DFT results

r²SCAN+rVV10, harmonic predicts that sulvanite-type Cu3VTe4 (P-43m, No. 215) has a top of the phonon spectrum by r2SCAN of 301 cm⁻¹, a vibrational entropy at 298 K by r2SCAN of 301.6 J/(mol K), a most imaginary phonon (negative, or 0 if there is none) by r2SCAN of 0 cm⁻¹, a root-mean-square displacement of Te along one axis at 0 K by r2SCAN of 0.0388 Å, a mean frequency of Te's vibrations by r2SCAN of 122 cm⁻¹ and a mean force constant of Te by r2SCAN of 142 N/m.
r2SCAN meta-GGA gives tetragonal Ba2Mg4GaGe3 (P-4m2, No. 115) an energy above hull of 41 meV/atom, a cohesive energy of 3.03 eV/atom, a states at Fermi level of 0.45 per eV per atom, an unenhanced Sommerfeld coefficient of 10.7 mJ/(mol K²) and a density of 4.38 g/cm³.
r²SCAN+rVV10 predicts that hexagonal La3AlVSe7 (P63, No. 173) has a vibrational entropy (50 K) of 58 J/(mol K), a vibrational entropy (100 K) of 168 J/(mol K), a vibrational entropy (200 K) of 335 J/(mol K), a vibrational entropy (298 K) of 445 J/(mol K), a vibrational entropy (600 K) of 648 J/(mol K) and a vibrational entropy (1000 K) of 799 J/(mol K).
r2SCAN meta-GGA predicts that tetragonal Mg2AgBi (P4/mmm, No. 123) has an energy above hull of 156 meV/atom, a cohesive energy of 2.25 eV/atom, a states at Fermi level of 0.36 per eV per atom, an unenhanced Sommerfeld coefficient of 3.40 mJ/(mol K²), a density of 6.79 g/cm³ and a formation energy with spin-orbit coupling of -0.091 eV/atom.
r2SCAN meta-GGA predicts that rhombohedral CuZnP (R3m, No. 160) has an energy above hull of 44 meV/atom, a cohesive energy of 3.08 eV/atom, a states at Fermi level of 0.07 per eV per atom, an unenhanced Sommerfeld coefficient of 0.54 mJ/(mol K²) and a density of 5.51 g/cm³.
r2SCAN meta-GGA predicts that monoclinic FeNb4C2S4 (P2/m, No. 10) has an energy above hull of 18 meV/atom, a cohesive energy of 6.17 eV/atom, a states at Fermi level of 0.28 per eV per atom, an unenhanced Sommerfeld coefficient of 7.4 mJ/(mol K²) and a density of 5.84 g/cm³.
r²SCAN+rVV10 gives a-InSbSe (atomic ratio In:Sb:Se = 13:55:32) (remark: a learned potential made the glass) a vibrational entropy at 300 K of 5.57 k_B per atom and a zero-point energy of 19.9 meV/atom.
r2SCAN meta-GGA gives monoclinic La2Ru2Ga (C2/c, No. 15) an energy above hull of 31 meV/atom, a cohesive energy of 5.10 eV/atom, a states at Fermi level of 0.41 per eV per atom, an unenhanced Sommerfeld coefficient of 4.80 mJ/(mol K²) and a density of 8.27 g/cm³.
r2SCAN meta-GGA gives tetragonal La4Cu5Sb8 (P4mm, No. 99) an energy above hull of 25 meV/atom, a cohesive energy of 4.03 eV/atom, a states at Fermi level of 0.20 per eV per atom, an unenhanced Sommerfeld coefficient of 8.2 mJ/(mol K²), a density of 7.45 g/cm³ and a formation energy with spin-orbit coupling of -0.760 eV/atom.
r2SCAN meta-GGA predicts that Ta2Co3Au2 (R-3m) has an energy above hull of 63 meV/atom, a cohesive energy of 5.33 eV/atom, a states at Fermi level of 0.47 per eV per atom, an unenhanced Sommerfeld coefficient of 7.84 mJ/(mol K²), a density of 14.71 g/cm³ and a formation energy with spin-orbit coupling of -0.074 eV/atom.
PBEsol+DMFT gives tetragonal HfNiC2 (P4/nmm, No. 129) an electronic heat capacity coefficient γ of 2.548 mJ/(mol K²).
r²SCAN+DMFT at 600 K with a fixed double counting gives cubic Ti4As3 (I-43d, No. 220) a magnetic ions' share of the states at the poorer edge of the gap by DMFT, taken as 0 if there is no gap or a wide band sets it of 0.00 % and an electronic heat capacity coefficient by DMFT of 19.11 mJ/(mol K²).